Within r2SCAN+rVV10, CaMg5Bi4 [P-3m1] is found to have a formation energy of -0.50 eV/atom.

Within DFT (r2SCAN), ThAu2InAl [P4/nmm] is found to have a formation energy of -0.65 eV/atom.

Within optPBE-vdW, Sc2NbSi2 [P4/mbm] (remark: doubtful: it includes the strain energy of another functional's geometry) is found to have a formation energy of -0.65 eV/atom.

TiTa3O6 [R-3] was studied in r2SCAN+U, where its formation energy equals -2.84 eV/atom.